DFT results

Formula & Symmetry & Functional & Remark & Result \\
\hline
FeNi & Pmma, #51 & MACE-MPA-0 (machine-learned potential) & - & volume of the unit cell (4 atoms) 45.62 Å³; volume per atom 11.40 Å³ \\
LiAg2Sn & P4/mmm, #123 & MACE-MPA-0 (machine-learned potential) & - & unit cell volume (4 atoms) 75.23 Å³ \\
wurtzite mercury(II) telluride & - & PBE & doubtful & volume of the unit cell (Z = 2) 148.3 Å³ \\
NaLi2Bi & Fm-3m & PET-OMat-S (machine-learned potential) & - & unit cell volume (16 atoms) 344.8 Å³ \\
NaHoWO4(SeO4) & I-4, #82 & r²SCAN & - & volume of the conventional unit cell (Z = 2) 294.0 Å³; volume per atom 12.25 Å³ \\
BaSn3Te4 & Cmmm, #65 & PET-MAD-S 1.6 (machine-learned potential) & - & cell volume 567.9 Å³; number of formula units Z 2 \\
NaHf3N4 & Pm-3m, #221 & r²SCAN & - & volume of the conventional unit cell (8 atoms) 91.60 Å³ \\
Mg7CdAl16Ge8N32 & I-42m, #121 & r2SCANh & - & cell volume (128 atoms) 1413 Å³ \\
SnGeSb2Te5 & Cm, #8 & PBE & - & cell volume 598.1 Å³; number of atoms in the cell 18 \\
NbW & Cmmm & CHGNet 0.3.0 (machine-learned potential) & - & unit-cell volume 68.40 Å³; number of formula units Z 2 \\
Ba5Nb4O15 & P-3m1, #164 & LAK & - & unit cell volume (24 atoms) 355.7 Å³ \\
MgYAu2 & P63/mmc, #194 & r²SCAN & - & volume of the unit cell 168.4 Å³; number of atoms in the cell 8 \\